formula	space group	functional	magnetic moment on the copper atom [μB]	magnetic moment on the plutonium atom [μB]
CuPuBr5	C2/c	r²SCAN+U+rVV10	-0.09	4.16